Simulation summary

Calculations on Pa(PO4)F2 in Pmmn with r²SCAN+rVV10 yield a m_h* (∥ a) of 4.1 m0, a hole mass along the b-axis of 7.1 m0 and a hole effective mass along the c axis of 12 m0.